First-principles data

| Compound | Symmetry | Functional | Result |
|---|---|---|---|
| tetragonal Hf3Pt2Au | P4/mmm | GGA-PBEsol | unit cell volume 109.3 Å³; number of formula units Z 1; volume per atom 18.22 Å³ |
| K3In2Br5 | I4/mmm | r²SCAN | unit cell volume 723.6 Å³; number of formula units Z 2 |
| Ti2SiO6 | C2 | r²SCAN | conventional cell volume 291.8 Å³; number of atoms in the cell 18 |
| tetragonal La12Zn3Al | P4/mmm | HSE06 | cell volume V (16 atoms) 499.9 Å³; volume per atom 31.24 Å³ |
| monoclinic Y2Pt6Al | C2/m | r²SCAN | unit cell volume (Z = 2) 323.8 Å³; volume per atom 17.99 Å³ |
| AuAg | Pm-3m | BEEF-vdW | unit cell volume 37.56 Å³; number of formula units Z 1 |
| monoclinic Cd3Zn2Te5 | Cm | PET-MAD-S 1.6 (machine-learned potential) | cell volume V 647.0 Å³; number of formula units Z 2 |
| AgSn3SbTe5 | R3m | r2SCAN+rVV10 | unit cell volume (hexagonal axes, 30 atoms) 909.0 Å³ |
| orthorhombic Y12Fe5Pb | Immm | LDA | unit cell volume 818.3 Å³; number of formula units Z 2; volume per atom 22.73 Å³ |
| orthorhombic cadmium selenate | Cmcm | r²SCAN | conventional cell volume 343.7 Å³; number of atoms in the cell 24 |
| monoclinic Al2B2As3P | Pm | GGA-PBEsol | unit cell volume 136.9 Å³; number of atoms in the cell 8 |
| La10Ga3Bi3 | P-62m | r²SCAN | cell volume (16 atoms) 532.6 Å³ |
| tetragonal LaTi2Rh2 | I4/mmm | GGA-PBEsol | unit cell volume 193.4 Å³; number of atoms in the cell 10 |
| Ag5Ga2Sn2 | P-1 | r²SCAN | conventional cell volume 177.9 Å³; number of atoms in the cell 9 |
| cubic calcium chloride | Fm-3m | GGA-PBE | cell volume 307.3 Å³; number of atoms in the cell 12; volume per atom 25.61 Å³ |
| trigonal HfSSe | P3m1 | PBE+D3(BJ) | cell volume (Z = 2) 139.3 Å³; volume per atom 23.21 Å³ |
| PO2 | Pmn21 | r2SCAN+rVV10 | unit cell volume 171.1 Å³; number of formula units Z 4; volume per atom 14.26 Å³ |
| Ga3AlSbAs3 | P3m1 | BEEF-vdW | unit cell volume (8 atoms) 204.7 Å³ |
| orthorhombic HfMo2Si6 | C222 | AM05 | conventional cell volume 251.0 Å³; number of formula units Z 2; volume per atom 13.94 Å³ |
| LaY3Co8 | R3m | r²SCAN | unit cell volume (hexagonal axes, Z = 3) 567.4 Å³ |
| SrGa2 | P6/mmm | vdW-DF2 | unit cell volume (3 atoms) 86.06 Å³ |
| rhombohedral niobium disulfide | R-3m | r2SCAN+rVV10 | cell volume (hexagonal axes, 9 atoms) 179.7 Å³; volume per atom 19.97 Å³ |
| NiAs-type manganese selenide | - | r2SCANh | cell volume V (4 atoms) 80.28 Å³; volume per atom 20.07 Å³ |
| monoclinic Ir2PtRuSi4 | Pm | GGA-PBEsol | cell volume V (8 atoms) 111.9 Å³ |
| monoclinic Ag3Al5 | Cm | HSE06 | unit-cell volume 266.3 Å³; number of formula units Z 2 |
| tetragonal Ti3CN2 | I4/mmm | GGA-PBEsol | cell volume V (Z = 2) 113.9 Å³ |
| trigonal Mg2AsCl | P3m1 | PBE+D3(BJ) | volume of the unit cell (4 atoms) 91.37 Å³ |
| orthorhombic BaPdSn2 | Cmcm | GGA-PBEsol | cell volume V (16 atoms) 434.2 Å³ |
| gray As | R-3m | MACE-MPA-0+D3(BJ) (machine-learned potential) | cell volume V (hexagonal axes) 130.4 Å³; number of atoms in the cell 6 |
| monoclinic MoSSe | Pm | r2SCAN+rVV10 | volume of the conventional unit cell (12 atoms) 235.8 Å³; volume per atom 19.65 Å³ |
| rhombohedral MgSnP | R-3m | r²SCAN | cell volume V (hexagonal axes) 474.6 Å³; number of atoms in the cell 18; volume per atom 26.37 Å³ |
| orthorhombic Y3Pd | Pnma | r²SCAN | volume of the unit cell 452.2 Å³; number of formula units Z 4 |